Calculated properties

Ti$_5$Nb$_2$Pt (space group I4/mmm) was studied in r2SCAN, where its mean Bader charge (Ti) equals 0.82 e, its mean Bader charge (Nb) equals -0.77 e and its mean Bader charge (Pt) equals -2.55 e.
Within r2SCAN+rVV10, amorphous La$_{0.46}$Hf$_{0.4}$Sc$_{0.14}$O$_{1.7}$ (remark: a learned potential made the glass) is found to have a density of 7.20 g/cm³.
Fe-site Ru (RuFe) in Zr$_2$FePtSb$_2$ (space group I-42d) (1/4 substitution) was studied in optPBE-vdW, where its calculated widest gap near the Fermi level equals 0.997 eV and its calculated gap between filled and empty levels equals 0.997 eV.
Si$_4$C$_3$Ge (space group P-43m) (+1.5% (001) biaxial strain) was studied in LDA (remark: doubtful: the k-mesh, or the interpolation on it, may be too coarse), where its density of states within about 0.2 eV of the Fermi level equals 0.137 states/eV per atom.
Within r2SCAN, Al-site Mg (MgAl) in TiSi2-type RuAl$_2$ (1/16 substitution) is found to have a substitution energy of 1.61 eV.
zinc-blende CdSe ((110) biaxial strain, ε$_∥$ = -3%, ε$_⊥$ = 0) was studied in PET-OMat-S (machine-learned potential), where its lowest optical phonon at the zone centre (negative if imaginary) equals 172.9 cm⁻¹.
LuCuS$_2$ (space group Pnma) (T = 300 K) was studied in r2SCAN, where its lattice thermal conductivity (a) equals 1.8 W/(m K), its lattice thermal conductivity (b) equals 2.4 W/(m K) and its lattice thermal conductivity (c) equals 1.7 W/(m K).
Within r2SCAN, Cu$_3$TaSe$_3$S (space group R3m) is found to have a largest shear thickness coupling k2 of 1.2 %, a largest clamped film e31f of 0.14 C/m² and a largest harvesting figure of 0.34 GPa.
Within r2SCAN, Li$_3$Al$_2$ (space group R-3m) is found to have a plasma energy (a) of 5.4 eV and a plasma energy (c) of 5.2 eV.
Within r2SCAN, CuMn$_3$Cr$_8$Se$_{16}$ (space group R3m) is found to have a nearest neighbours (Cu–Se) of 2.42 Å, a nearest neighbours (Mn–Se) of 2.47 Å and a nearest neighbours (Cr–Se) of 2.53 Å.
Within r2SCAN shifted to the HSE06 gap, Bi2TeO6 (space group P21/c) is found to have a refractive index at long wavelengths of 2.03, an electronic permittivity of 4.13, a refractive index at 589 nm of 2.08, a birefringence at long wavelengths of 0.058, a birefringence at 589 nm of 0.064 and a Abbe number of 28.
Within r2SCAN+U, RbV(SO4)2 (space group P-3) is found to have an other spins edge below the valence band top of 1.56 eV and an other spins edge above the conduction band bottom of 1.30 eV.
Within r2SCAN, Sr$_2$IrPt$_3$As$_4$ (space group P-4m2) is found to have a states at the Fermi level of 0.66 per eV per atom.
Hf$_5$C$_4$O (space group R-3m) (-1% axial strain in the [11-20] direction) was studied in r2SCAN, where its density of states within about 0.2 eV of the Fermi level equals 0.265 states/eV per atom, its energy relative to the unstrained cell equals 1.694 meV/atom and its uniaxial stress, positive in tension equals -4.362 GPa.
Within LDA, Cd$_2$GeSe$_4$ (space group P1) (remark: doubtful: it includes the strain energy of another functional's geometry) is found to have an energy relative to the I-42m order of 53.52 meV/atom.
Within r2SCAN+rVV10, amorphous silicon aluminum hafnium oxynitride (Al/(Si+Al+Hf) = 0.31, Hf/(Si+Al+Hf) = 0.29, N/(N+O) = 0.13) (remark: a learned potential made the glass; this method failed its lab check; its conductivities tend to be low) is found to have a Allen-Feldman thermal conductivity at 300 K of 0.791 W/(m K) and a thermal diffusivity at 300 K of 0.364 mm²/s.
Within r2SCAN, Cr4SiSe8 (space group F-43m) is found to have a mean phonon frequency of 186 cm-1, a Debye temperature of the mean phonon frequency of 358 K, a widest phonon gap of 49 cm-1, a zero point energy of 34.7 meV/atom and an isochoric specific heat at 298 K of 0.346 J/(g K).
Within EAM (force field), Co$_3$Cu$_5$ (space group Pmm2) (remark: without LO-TO splitting) is found to have a highest zone-center phonon of 286 cm⁻¹.
YPd$_2$In (space group P6$_3$/mmc) was studied in r2SCAN, where its plasma frequency equals 5.17 eV, its rms Fermi velocity equals 5.99 ×10⁵ m/s, its resistivity times mean free path equals 11.7 ×10⁻¹⁶ Ω m², its lowest plasma frequency equals 4.08 eV, its highest plasma frequency equals 5.64 eV and its resistivity times mean free path along best axis equals 10.1 ×10⁻¹⁶ Ω m².
Free carriers (electrons) in CaSc$_2$S$_4$ (space group Pnma) was studied in HSE06+SOC, where its Seebeck coefficient at 300 K (doping 1e+18 per cm³) equals -452 μV/K, its Seebeck coefficient at 300 K (doping 1e+19 per cm³) equals -258 μV/K, its Seebeck coefficient at 300 K (doping 1e+20 per cm³) equals -96 μV/K and its Seebeck coefficient at 300 K (doping 1e+21 per cm³) equals -35 μV/K.
Within r2SCAN shifted to the HSE06 gap, BaSrPdO$_3$ (space group Imm2) is found to have a refractive index at long wavelengths of 2.19, an electronic permittivity of 4.80, a refractive index at 589 nm of 2.31, a birefringence at long wavelengths of 0.238, a birefringence at 589 nm of 0.343 and an onset of direct absorption at 1 per μm of 2.67 eV.
h-ScRuSi was studied in r2SCAN, where its rms displacement at 298 K (Sc, c) equals 0.064 Å, its rms displacement at 298 K (Sc, perpendicular to c) equals 0.069 Å, its rms displacement at 298 K (Ru, c) equals 0.061 Å, its rms displacement at 298 K (Ru, perpendicular to c) equals 0.053 Å, its rms displacement at 298 K (Si, c) equals 0.076 Å and its rms displacement at 298 K (Si, perpendicular to c) equals 0.065 Å.
Ca$_2$ZnAs$_2$ (space group Ibam) was studied in r2SCAN, where its quadrupole coupling size (Zn) equals 2.98 MHz, its highest NQR line (Zn) equals 0.848 MHz, its field gradient Vzz (As) equals -8.76 ×10²¹ V/m², its field gradient's asymmetry (As) equals 0.56, its quadrupole coupling size (As) equals 65.9 MHz and its highest NQR line (As) equals 34.6 MHz.
Within r2SCAN+SOC, free carriers (electrons) in Cu$_2$GaBSe$_4$ (space group I-4) is found to have a highest power factor over relaxation time (300 K) of 4.1 ×10¹⁰ W/(m K² s), a highest power factor over relaxation time (600 K) of 15 ×10¹⁰ W/(m K² s) and a highest power factor over relaxation time (900 K) of 30 ×10¹⁰ W/(m K² s).